At the rev-vdW-DF2 level, SbAlCl₆ (C2/m) (remark: doubtful) shows a directional harmonic mean hole mass ⟨1/mh*⟩⁻¹ of 1.973 m0.

According to OFR2, PbCdSe₂ (Pmc2₁) has a directional harmonic mean hole mass ⟨1/mh*⟩⁻¹ of 0.590 m0.

At the rVV10 level, CS₂ (Pbcn) shows a directional harmonic mean hole mass ⟨1/mh*⟩⁻¹ of 1.001 m0.

At the r2SCAN+D3(BJ) level, C₉H₇P₃ (P1̄) (ε_biax = -1% in the (001) plane) shows a directional harmonic mean hole mass ⟨1/mh*⟩⁻¹ of 1.985 m0, an energy relative to the unstrained structure of 0.120 meV atom⁻¹ and a mean biaxial stress (tension positive) of -0.197 GPa.